DFT results

When Sr$_{3}$SnO (100) on a Cu (100) substrate is calculated with r²SCAN+rVV10, the separation work is 1.83 J/m^2, the shortest nearest-neighbour distance across the interface is 2.85 Å and the junction contact potential is -1.25 eV.

We ran GGA-PBEsol on the neutral Vac$_{Zr}$ defect in a sheet of ZrI$_{2}$ (36-atom cell) and found that its total spin moment m$_{s}$ of the cell is 2 Bohr magnetons and its maximum local spin moment is 0.305 Bohr magnetons.

When Li4TiSnO6 [C2/m] is calculated with r²SCAN, the average distance d$_{avg}$ from Sn to the 6 nearest atoms is 2.067 Å and the average distance d$_{avg}$ from Ti to the 6 nearest atoms is 1.980 Å.

When Rb$_{8}$AuI$_{4}$Br$_{3}$ [R-3m, #166] is calculated with r²SCAN+rVV10, the avg. Bader charge (Rb) is 0.82 e, the avg. Bader charge (Au) is -0.80 e, the avg. Bader charge (I) is -0.81 e and the avg. Bader charge (Br) is -0.84 e.

When Ti4Ga3 [P63/m] is calculated with r²SCAN, the absorption cross section per particle volume (C$_{abs}$/V) for a small sphere immersed in water, 400 to 700 nm is 12 μm²/μm³ and the absorption cross section per particle volume (C$_{abs}$/V) for a small sphere immersed in water, 700 to 1350 nm is 4.5 μm²/μm³.

We ran r²SCAN+rVV10 on RbAmSe$_{2}$ [R-3m, #166] and found that its elastic shear modulus is 20.9 GPa, its tensile modulus is 52.8 GPa, its Poisson's ratio (μ) is 0.26, its ρ is 6.38 g/cm3, its bulk modulus is 36.8 GPa and its elastic anisotropy index Aᵁ is 0.93.

We ran r²SCAN on Hf$_{2}$FeAu [P4/mmm, #123] and found that its C11 is 212 GPa, its C12 is 101 GPa, its C13 is 127 GPa, its C33 is 207 GPa, its C44 is 50.9 GPa and its C66 is 39.3 GPa.

We ran HSE06 on Ca$_{3}$In$_{2}$N$_{4}$ [C2/c, #15] and found that its theoretical bandgap energy is 1.89 eV.